MnNiZn2 (space group I4/mmm); r²SCAN + SOC; orbital moments (spins along a, Ni): 0.027 μB
tetragonal RhNiCo2 (space group I4/mmm, no. 139); r²SCAN + SOC; orbital moments (spins along c, Co): 0.081 μB; orbital moments (spins along a, Co): 0.082 μB; orbital moments (spins along a, Ni): 0.047 μB
cubic CoMnVTi (space group F-43m, no. 216); r²SCAN + SOC; orbital moments (spins along a, Ti): -0.005 μB; orbital moments (spins along a, Mn): 0.005 μB; orbital moments (spins along a, Co): 0.036 μB
Mn2AuSe4 (space group Fd-3m); r²SCAN + SOC; orbital moments (spins along a, Au): 0.051 μB; orbital moments (spins along a, Mn): 0.013 μB; orbital moments (spins along a, Se): 0.007 μB
tetragonal Pd2NiMg (space group P4/mmm, no. 123); r²SCAN + SOC; orbital moments (spins along c, Ni): 0.042 μB; orbital moments (spins along a, Ni): 0.087 μB
hexagonal PtNi6V (space group P-6m2, no. 187); r²SCAN + SOC; orbital moments (spins along c, V): -0.012 μB; orbital moments (spins along a, V): 0.003 μB; orbital moments (spins along a, Pt): 0.060 μB
tetragonal GaPd14V (space group P4/mmm, no. 123); r²SCAN + SOC; orbital moments (spins along c, V): 0.004 μB
rhombohedral PtLa6O12 (space group R-3, no. 148); r²SCAN + SOC; orbital moments (spins along [0.80 1 0.11], Pt): 0.221 μB; orbital moments (spins along [0.53 −0.43 1], Pt): 0.164 μB